DFT results

At the r²SCAN+rVV10 level, YGdRb2Te4 (P-3m1, no. 164) shows an electric field gradient (EFG) V_zz at rubidium nuclei of -3.93 ×10²¹ V/m², a quadrupole asymmetry parameter for rubidium of 0.00, an absolute value of the nuclear quadrupole coupling constant of rubidium of 12.7 MHz, a highest pure quadrupole resonance frequency of rubidium of 6.35 MHz, an electric field gradient (EFG) V_zz at gadolinium nuclei of 0.48 ×10²¹ V/m² and a quadrupole asymmetry parameter for gadolinium of 0.09.

At the r²SCAN level, In4PtBa (Cmcm, no. 63) shows an electric field gradient (EFG) V_zz at barium nuclei of 7.17 ×10²¹ V/m², a quadrupole asymmetry parameter for barium of 0.33, an absolute value of the nuclear quadrupole coupling constant of barium of 40.9 MHz and a highest pure quadrupole resonance frequency of barium of 20.8 MHz.

According to r²SCAN+rVV10, NbCrSe5 (P2_1/m, no. 11) has an electric field gradient (EFG) V_zz at chromium nuclei of 1.82 ×10²¹ V/m², a quadrupole asymmetry parameter for chromium of 0.02, an absolute value of the nuclear quadrupole coupling constant of chromium of 6.59 MHz, a highest pure quadrupole resonance frequency of chromium of 3.29 MHz, an electric field gradient (EFG) V_zz at niobium nuclei of 2.50 ×10²¹ V/m² and a quadrupole asymmetry parameter for niobium of 0.10.

At the r²SCAN level, GaPt2Y2 (Immm, no. 71) shows an electric field gradient (EFG) V_zz at yttrium nuclei of 4.25 ×10²¹ V/m², a quadrupole asymmetry parameter for yttrium of 0.98, an electric field gradient (EFG) V_zz at gallium nuclei of 6.17 ×10²¹ V/m², a quadrupole asymmetry parameter for gallium of 0.88, an absolute value of the nuclear quadrupole coupling constant of gallium of 25.5 MHz and a highest pure quadrupole resonance frequency of gallium of 14.3 MHz.

According to r²SCAN, Sc2IrO6 (P42/mnm) has an electric field gradient (EFG) V_zz at scandium nuclei of 1.75 ×10²¹ V/m², a quadrupole asymmetry parameter for scandium of 0.42, an absolute value of the nuclear quadrupole coupling constant of scandium of 9.32 MHz and a highest pure quadrupole resonance frequency of scandium of 1.96 MHz.

According to r²SCAN, SrCaPd2Zn2 (P-3m1) has an electric field gradient (EFG) V_zz at strontium nuclei of -4.22 ×10²¹ V/m², a quadrupole asymmetry parameter for strontium of 0.00, an absolute value of the nuclear quadrupole coupling constant of strontium of 31.1 MHz, a highest pure quadrupole resonance frequency of strontium of 5.19 MHz, an electric field gradient (EFG) V_zz at calcium nuclei of -0.49 ×10²¹ V/m² and a quadrupole asymmetry parameter for calcium of 0.00.

According to r²SCAN, Al4AuCu3Y2 (P-4m2, no. 115) has an electric field gradient (EFG) V_zz at yttrium nuclei of 2.85 ×10²¹ V/m² and a quadrupole asymmetry parameter for yttrium of 0.17.

According to r²SCAN, Zr3Ti2Au3 (P63/mcm) has an electric field gradient (EFG) V_zz at zirconium nuclei of -5.17 ×10²¹ V/m², a quadrupole asymmetry parameter for zirconium of 0.53, an absolute value of the nuclear quadrupole coupling constant of zirconium of 22.0 MHz, a highest pure quadrupole resonance frequency of zirconium of 6.28 MHz, an electric field gradient (EFG) V_zz at titanium nuclei of 2.10 ×10²¹ V/m² and a quadrupole asymmetry parameter for titanium of 0.00.

According to r²SCAN, CuPdY (Cmcm, no. 63) has an electric field gradient (EFG) V_zz at copper nuclei of 5.35 ×10²¹ V/m², a quadrupole asymmetry parameter for copper of 0.24, an absolute value of the nuclear quadrupole coupling constant of copper of 28.4 MHz and a highest pure quadrupole resonance frequency of copper of 14.4 MHz.

At the r²SCAN+U level, MnZnP2O7 (P-1, no. 2) shows an electric field gradient (EFG) V_zz at zinc nuclei of -6.39 ×10²¹ V/m², a quadrupole asymmetry parameter for zinc of 0.29, an absolute value of the nuclear quadrupole coupling constant of zinc of 18.8 MHz, a highest pure quadrupole resonance frequency of zinc of 5.56 MHz, an electric field gradient (EFG) V_zz at manganese nuclei of 8.34 ×10²¹ V/m² and a quadrupole asymmetry parameter for manganese of 0.86.

At the r²SCAN+U level, Mo2YBa3O9 (Cm, no. 8) shows an electric field gradient (EFG) V_zz at yttrium nuclei of -1.72 ×10²¹ V/m² and a quadrupole asymmetry parameter for yttrium of 0.21.

According to r²SCAN+rVV10, CdH2S2O8 (P2_1/c, no. 14) has an electric field gradient (EFG) V_zz at cadmium nuclei of 3.40 ×10²¹ V/m² and a quadrupole asymmetry parameter for cadmium of 0.65.